According to PBEsol, with the gap widened to HSE06's, rhombohedral perovskite AlBiO$_3$ has a high-frequency dielectric constant with the band gap corrected to the HSE06 value of 5.1 and an ε$_{static}$ (E$_g$ widened to the HSE06 value) of 32.0.